With r²SCAN+rVV10, we obtain for monoclinic C12H12CoN4O4 (#15) a cell volume V of 1251 Å³, a number of formula units Z of 4 and a volume per atom of 9.480 Å³. Calculations on NaUO2Br2 (Amm2) with r²SCAN+U yield a cell volume V (Z = 2) of 307.6 Å³.